Task: estimate the r2SCAN+rVV10 result for monolayer WS2 on TiSe2.
Answer: unrelaxed work of adhesion 0.278 J/m^2, interlayer spacing at the contact 3.397 Å, WF of the contact 5.522 eV and ΔE_vac on adding the sheet -0.103 eV

Task: estimate the r2SCAN+rVV10 result for the CoSi2(111)/1L SnS2 junction.
Answer: unrelaxed work of adhesion 0.862 J/m^2, interlayer spacing at the contact 2.195 Å and WF of the contact 5.143 eV

Task: estimate the r2SCAN+rVV10 result for the IrO2(110)/1L GaS junction.
Answer: unrelaxed work of adhesion 0.403 J/m^2, interlayer spacing at the contact 2.29 Å, WF of the contact 5.98 eV and ΔE_vac on adding the sheet -0.351 eV

Task: estimate the r2SCAN+rVV10 result for the ZrTe2/1L BiOI junction.
Answer: unrelaxed work of adhesion 0.217 J/m^2, interlayer spacing at the contact 3.682 Å, WF of the contact 5.040 eV and ΔE_vac on adding the sheet -0.093 eV

Task: estimate the r2SCAN+rVV10 result for monolayer PtS2 on Au(111).
Answer: unrelaxed work of adhesion 0.751 J/m^2, interlayer spacing at the contact 2.551 Å, WF of the contact 5.194 eV and ΔE_vac on adding the sheet -0.122 eV

Task: estimate the r2SCAN+rVV10 result for the Ru(0001)/1L GaTe junction.
Answer: unrelaxed work of adhesion 1.395 J/m^2, interlayer spacing at the contact 2.454 Å, WF of the contact 5.139 eV and ΔE_vac on adding the sheet -0.855 eV

Task: estimate the r2SCAN+rVV10 result for monolayer WSSe (Se side down) on Y(0001).
Answer: unrelaxed work of adhesion 1.310 J/m^2, interlayer spacing at the contact 2.542 Å, WF of the contact 3.333 eV and ΔE_vac on adding the sheet 1.312 eV

Q: What does r2SCAN+rVV10 give for the Ag(100)/1L PdSe2 junction?
A: The unrelaxed work of adhesion is 1.01 J/m^2, the interlayer spacing at the contact is 2.37 Å, the WF of the contact is 4.29 eV and the ΔE_vac on adding the sheet is 0.261 eV.

Task: estimate the r2SCAN+rVV10 result for the NiSi2(110)/1L MoS2 junction.
Answer: unrelaxed work of adhesion 0.373 J/m^2, interlayer spacing at the contact 3.253 Å, WF of the contact 4.943 eV and ΔE_vac on adding the sheet -0.002 eV

Q: What does r2SCAN+rVV10 give for the Bi(01-12)/1L WS2 junction?
A: The unrelaxed work of adhesion is 0.339 J/m^2, the interlayer spacing at the contact is 3.55 Å, the WF of the contact is 4.20 eV and the ΔE_vac on adding the sheet is 0.173 eV.

Task: estimate the r2SCAN+rVV10 result for the PtTe/1L antimonene junction.
Answer: unrelaxed work of adhesion 0.400 J/m^2, interlayer spacing at the contact 3.119 Å, WF of the contact 4.763 eV and ΔE_vac on adding the sheet -0.225 eV

Task: estimate the r2SCAN+rVV10 result for monolayer SnSe on Mo(110) (remark: the sheet didn't stay whole).
Answer: unrelaxed work of adhesion 3.467 J/m^2, WF of the contact 4.689 eV and ΔE_vac on adding the sheet -0.213 eV

Task: estimate the r2SCAN+rVV10 result for monolayer arsenene on VS2.
Answer: unrelaxed work of adhesion 0.290 J/m^2, interlayer spacing at the contact 3.27 Å, WF of the contact 5.68 eV and ΔE_vac on adding the sheet -0.528 eV

Task: estimate the r2SCAN+rVV10 result for the Pb(111)/1L SnSe2 junction.
Answer: unrelaxed work of adhesion 0.629 J/m^2, interlayer spacing at the contact 2.89 Å and WF of the contact 3.93 eV

Q: What does r2SCAN+rVV10 give for the TiSe2/1L WSSe (Se side down) junction?
A: The unrelaxed work of adhesion is 0.285 J/m^2, the interlayer spacing at the contact is 3.47 Å, the WF of the contact is 5.52 eV and the ΔE_vac on adding the sheet is 0.403 eV.

Q: What does r2SCAN+rVV10 give for the RuAl(110)/1L WS2 junction?
A: The unrelaxed work of adhesion is 1.288 J/m^2, the interlayer spacing at the contact is 2.396 Å, the WF of the contact is 4.860 eV and the ΔE_vac on adding the sheet is -0.219 eV.

Q: What does r2SCAN+rVV10 give for the TiSe2/1L Sb2Te3 junction?
A: The unrelaxed work of adhesion is 0.273 J/m^2, the interlayer spacing at the contact is 3.40 Å, the WF of the contact is 5.52 eV and the ΔE_vac on adding the sheet is -0.547 eV.

Q: What does r2SCAN+rVV10 give for the WSi2(110)/1L BiOCl junction (remark: the sheet didn't stay whole)?
A: The unrelaxed work of adhesion is 0.516 J/m^2, the interlayer spacing at the contact is 2.846 Å, the WF of the contact is 4.317 eV and the ΔE_vac on adding the sheet is -0.085 eV.